DFT results

Ca1 Fe4 O16 P4 [P1] / r²SCAN+U / energy above hull: 74 meV/atom / density: 2.78 g/cm³
As4 Be1 Mg1 Sn2 [I-42m] / GGA-PBEsol / lowest optical phonon at the zone centre (negative if imaginary): 67.58 cm⁻¹
Ba1 F10 Se2 [C2/c] / r²SCAN+rVV10 / elastic constant (C44): 22.6 GPa / elastic constant (C55): 13.8 GPa / elastic constant (C66): 10.4 GPa / elastic constant (C15): -1.3 GPa / elastic constant (C25): -0.7 GPa / elastic constant (C35): 1.0 GPa
2H-LiNbSe2 [P63/mmc], temperature: 300 / r²SCAN / lattice thermal conductivity along c at 300 K by the Boltzmann equation in r2SCAN: 2.44 W/(m K)
Cu1 Hf3 Pt2 Zn3 [P-62m] / r²SCAN / plasma frequency: 3.67 eV / rms Fermi velocity: 3.74 ×10⁵ m/s / resistivity times mean free path: 16.2 ×10⁻¹⁶ Ω m² / lowest plasma frequency: 2.24 eV / highest plasma frequency: 5.51 eV / resistivity times mean free path along best axis: 8.00 ×10⁻¹⁶ Ω m²
Ag3 Ba2 Bi4 Sc1 [P-4m2] / r²SCAN+rVV10 / volume: 29.6 Å³/atom
Cu4 Mn3 Si1 [C2] / r²SCAN / formation energy: -0.01 eV/atom
N1 Ti4 Zr1 [C2/c] / r²SCAN / density: 5.14 g/cm³ / energy above competing phases: 54 meV/atom / cohesive energy: 5.55 eV/atom / states at Fermi level: 0.60 per eV per atom
C1 Nb2 [P-3m1], CB electrons / HSE06 + spin-orbit coupling / Seebeck coefficient at 300 K (doping 1e+18 per cm³): -27 μV/K / Seebeck coefficient at 300 K (doping 1e+19 per cm³): -27 μV/K / Seebeck coefficient at 300 K (doping 1e+20 per cm³): -26 μV/K / Seebeck coefficient at 300 K (doping 1e+21 per cm³): -22 μV/K
Ir1 O6 Pt1 Sr1 [P312], 600 K / r²SCAN / median speed (heat carriers along the worst direction): 1.3 km/s / median lifetime (heat carriers along the worst direction): 7.3 ps
Mn1 Si2 Y2 [C2/m] / r²SCAN / density: 4.75 g/cm³ / energy above competing phases: -9 meV/atom / cohesive energy: 4.95 eV/atom / states at Fermi level: 0.14 per eV per atom
Ga3 Pd2 Sr2 [C2/m] / r²SCAN / width of hyperbolic range: 0.00 eV / mean interband ε2 from 800 to 2500 nm: 29